Computed values

compound & space group & system & theory & result \\
\hline
CaBi3O13P3 & P21/m, no. 11 & - & DFT-r2SCAN & Ca-site Vzz -2.75 ×10²¹ V/m²; calcium electric field gradient (EFG) asymmetry parameter 0.87; absolute value of eQV_zz/h at the calcium nucleus 2.72 MHz; Ca NQR frequency ν_NQR (highest line) 0.535 MHz \\
Ga6Ni4Ba & P-6m2, no. 187 & - & DFT-r2SCAN & Drude plasma frequency 4.59 eV; r.m.s. Fermi speed 5.92 ×10⁵ m/s; resistivity–mean free path product (ρλ) 14.9 ×10⁻¹⁶ Ω m²; plasma frequency along the direction where it is lowest 3.16 eV; largest principal plasma frequency 6.58 eV; ρ × λ (best axis) 7.64 ×10⁻¹⁶ Ω m² \\
Pb2AcNaS4 & I4/mmm, no. 139 & (100) face, 11.8 Å film & DFT-PBEsol & theoretical direct gap Eg,dir 1.560 eV \\
Ag4ScF7 & C2/m & - & DFT-r2SCAN & Sc-site Vzz 2.27 ×10²¹ V/m²; scandium electric field gradient (EFG) asymmetry parameter 0.45; absolute value of eQV_zz/h at the scandium nucleus 12.1 MHz; Sc NQR frequency ν_NQR (highest line) 2.54 MHz \\